compound & space group & method & mean linear thermal expansion at 300 K by r2SCAN [10⁻⁶/K] & mean linear thermal expansion from 300 to 1000 K by r2SCAN [10⁻⁶/K] & mean Grüneisen parameter at 300 K by r2SCAN & thermal pressure coefficient at 300 K by r2SCAN [MPa/K] \\
\hline
Fe5Pd7 & C2/m & r2SCAN, quasi-harmonic to first order & 12.62 & 13.2 & 2.26 & 6.46 \\